Computed values

Within r²SCAN+rVV10, Cs2KYCl6 (P21/c, monoclinic) is found to have an electron effective mass of 2.80 electron masses.

Hg2IrF8 (C2/m, monoclinic) was studied in r²SCAN, where its electron effective mass equals 27.00 electron masses.

KBa2O6At (R-3, rhombohedral) was studied in HISS, where its electron effective mass equals 0.74 electron masses.

C23H12F3NO6Se4 (P-1, triclinic) (at the lattice parameters of C23H12F3NO6S4) was studied in r²SCAN+D3(BJ) (remark: doubtful), where its electron effective mass equals 5.89 electron masses.

KIrCl6 (C2/c, monoclinic) was studied in r²SCAN+rVV10, where its electron effective mass equals 10.00 electron masses.

Within WC, LiLuC2O6 (R-3, rhombohedral) is found to have an electron effective mass of 0.99 electron masses.

Within r²SCAN+U, Co3F8·2H2O (P-1, triclinic) is found to have an electron effective mass of 23.00 electron masses.

Within r²SCAN+D3(BJ), C6H22Br4N2Sn (P-1, triclinic) (P = 3 GPa) is found to have an electron effective mass of 1.08 electron masses.

Within GGA-PBEsol, Sn2SeSO10 (C2) is found to have an electron effective mass of 0.53 electron masses.

Within r²SCAN, Rb2CaHgF6 (Fm-3m, cubic) is found to have an electron effective mass of 0.72 electron masses.

Na2TiCl4 (Pbam, orthorhombic) was studied in r²SCAN+U, where its electron effective mass equals 27.00 electron masses.

Within GGA-PBEsol, SnReF6 (R-3, rhombohedral) (at the lattice parameters of PbReF6) is found to have an electron effective mass of 1.89 electron masses.